Simulation summary

1. Ag6Zn4Al (Cmcm): r2SCAN L* 91, redness (a*) 1, b* 5, chroma (C*ab) 5
2. Mg5Pt2Ga5 (C2/m): r2SCAN L* 86, redness (a*) 0.00, b* 2, chroma (C*ab) 2
3. Ta7Mo (Cmmm): r2SCAN L* 73, redness (a*) 3, b* -1, chroma (C*ab) 3
4. AgCo4Se8 (F-43m): r2SCAN L* 71, redness (a*) -1, b* 0.00, chroma (C*ab) 1
5. V6Au (R-3): r2SCAN L* 80, redness (a*) 0.00, b* 1, chroma (C*ab) 1
6. Zr2NiC (Cmcm): r2SCAN L* 77, redness (a*) -3, b* 2, chroma (C*ab) 3
7. Sr2Ag3InSb4 (P-4m2): r²SCAN+rVV10 L* 74, redness (a*) -2, b* -2, chroma (C*ab) 3
8. NbPd6Te (P4/mmm): r2SCAN L* 81, redness (a*) 0.00, b* 3, chroma (C*ab) 3
9. Y10Ge3Sb3 (P-62m): r2SCAN L* 71, redness (a*) 6, b* -1, chroma (C*ab) 6
10. TiVRu2 (P4/mmm): r2SCAN L* 83, redness (a*) -1, b* -2, chroma (C*ab) 2
11. Sr2CaRh2 (Immm): r2SCAN L* 72, redness (a*) 0.00, b* 0.00, chroma (C*ab) 0.00
12. Ca2Ag5Al4 (Fmmm): r2SCAN L* 83, redness (a*) -3, b* 7, chroma (C*ab) 8
13. Ba2RhIr (R3m): r²SCAN+rVV10 L* 70, redness (a*) -1, b* -4, chroma (C*ab) 4
14. SrIrAl2 (R3m): r2SCAN L* 80, redness (a*) 2, b* 11, chroma (C*ab) 11
15. Sc6BS5 (C2/m): r2SCAN L* 61, redness (a*) 3, b* 4, chroma (C*ab) 4
16. ZrFeNiAl (F-43m): r2SCAN L* 74, redness (a*) 2, b* 3, chroma (C*ab) 4